Pb₃MoO₆ [Pnma]; Meep, on r2SCAN with the gap of HSE06; extinction ratio of the wire-grid polarizer at 193 nm: 42.1 dB; WGP transmittance T at λ = 193 nm: 27 %
La₅Cu₂Au₃Al₁₅ [I4mm]; Meep, on r2SCAN; extinction ratio of the wire-grid polarizer at 193 nm: 10.5 dB; WGP transmittance T at λ = 193 nm: 27 %